Simulation summary

Ge3HfPRh6 (P-6m2) by DFT (r2SCAN) -> magnetic moment 0.00 μB per formula unit
Ga2Se4Sr (I422) by DFT (r2SCAN) -> magnetic moment 0.00 μB per formula unit
RuTe6V3 (R-3) by DFT (PBEsol) (remark: not the ground state) -> magnetic moment 5.12 μB per formula unit
Ag2CrTe4 (Imma) by r²SCAN+rVV10 -> magnetic moment 0.00 μB per formula unit
ReS4V (P-3m1) by PBE+D3(BJ) (remark: another spin order may be lower) -> magnetic moment 0.60 μB per formula unit
YO (Fm-3m) by r²SCAN+rVV10 -> magnetic moment 0.00 μB per formula unit
BaCoO6Sc (P312) by BEEF-vdW (remark: another spin order may be lower) -> magnetic moment 4.00 μB per formula unit
Co2Nb (Immm) by SOGGA -> magnetic moment 1.50 μB per formula unit